{"compound": "AgTi3Se6", "space_group": "R-3", "method": "r2SCAN", "energy above hull [meV/atom]": 21, "cohesive energy [eV/atom]": 4.36, "states at Fermi level [per eV per atom]": 0.45, "unenhanced Sommerfeld coefficient [mJ/(mol K²)]": 10.7, "density [g/cm³]": 5.40}
{"compound": "CuAl", "space_group": "Pnma", "method": "r2SCAN", "energy above hull [meV/atom]": 31, "cohesive energy [eV/atom]": 3.95, "states at Fermi level [per eV per atom]": 0.21, "unenhanced Sommerfeld coefficient [mJ/(mol K²)]": 0.96, "density [g/cm³]": 5.65, "observed": "CuAl (η, C2/m): density = 5.31 g/cm³"}